DFT results

| Compound | Space group | Method | Remark | Calculated binding energy of the exciton that the optical gap counts [eV] |
|---|---|---|---|---|
| Y7As3Se6 | C2/m | the Wannier-Mott model (on r2SCAN's masses and permittivity) | by the Wannier-Mott model | 0.03 |
| cubic boron phosphide | - | the Wannier-Mott model (on r2SCAN's masses and permittivity) | by the Wannier-Mott model | 0.03 |